crystal	symmetry	case	method	wavenumber of the lowest-lying optical phonon at the Brillouin zone centre (negative if imaginary) [1/cm]
Sr2ScAuO6	Fm-3m	-	SevenNet-l3i5 (machine-learned potential)	-134.6
HfTiAg intermetallic	P4/nmm	-	r2SCAN meta-GGA	70.43
Ba4SSe3	P4/mmm	-	r2SCAN meta-GGA	40.31
Sr2RuGa	R3m	-0.75% biaxial strain in the (0001) plane	DFT (PBEsol)	73.66